Computed values

Fr2RuO2F4 [C2/m]; r²SCAN; field gradient Vzz (Fr): -5.68 ×10²¹ V/m²; field gradient's asymmetry (Fr): 0.79; field gradient Vzz (Ru): -12.5 ×10²¹ V/m²; field gradient's asymmetry (Ru): 0.03; quadrupole coupling size (Ru): 139 MHz; highest NQR line (Ru): 41.8 MHz
CdHgSeS [#160]; r²SCAN+rVV10; field gradient Vzz (Cd): 1.88 ×10²¹ V/m²; field gradient's asymmetry (Cd): 0.00; field gradient Vzz (Se): -2.51 ×10²¹ V/m²; field gradient's asymmetry (Se): 0.00; field gradient Vzz (S): 1.54 ×10²¹ V/m²; field gradient's asymmetry (S): 0.00
Ni2RuPt3 [Cmmm]; r²SCAN; field gradient Vzz (Ru): 1.48 ×10²¹ V/m²; quadrupole coupling size (Ru): 16.5 MHz; highest NQR line (Ru): 4.72 MHz
K2PaTaO6 [P4mm]; r²SCAN; field gradient Vzz (K): -0.83 ×10²¹ V/m²; field gradient's asymmetry (K): 0.64; quadrupole coupling size (K): 1.20 MHz; highest NQR line (K): 0.642 MHz; field gradient Vzz (Pa): 0.74 ×10²¹ V/m²; field gradient's asymmetry (Pa): 0.00